We ran PET-OMAD-S (machine-learned potential) on Hf$_{9}$Ni$_{11}$ in I4/m, No. 87 and found that its unit cell volume is 605.9 Å³, its number of formula units Z is 2 and its volume per atom is 15.15 Å³. When A15 Nb$_{3}$Au is calculated with r2SCAN+D4, the unit cell volume (Z = 2) is 141.3 Å³. When Ba$_{2}$H$_{3}$Cl in P$\bar{3}$m1, No. 164 is calculated with DFT-PBEsol, the unit cell volume is 117.4 Å³, the number of atoms in the cell is 6 and the volume per atom is 19.56 Å³. When CoRh3Sn8 in P422 is calculated with HSEsol, the unit cell volume (12 atoms) is 222.2 Å³ and the volume per atom is 18.51 Å³. When PdCu$_{4}$As in F$\bar{4}$3m, No. 216 is calculated with WC, the unit cell volume is 314.9 Å³ and the number of formula units Z is 4. We ran PBE+D3(BJ) on Sn$_{4}$GeSe$_{10}$ in P$\bar{3}$m1, No. 164 and found that its unit cell volume (15 atoms) is 371.7 Å³. When sphalerite-type cadmium(II) selenide is calculated with SevenNet-l3i5 (machine-learned potential), the unit cell volume (Z = 4) is 239.5 Å³ and the volume per atom is 29.94 Å³. We ran DFT-r2SCAN on SnSe$_{3}$ in P2$_{1}$/m, No. 11 and found that its unit cell volume (Z = 2) is 230.1 Å³.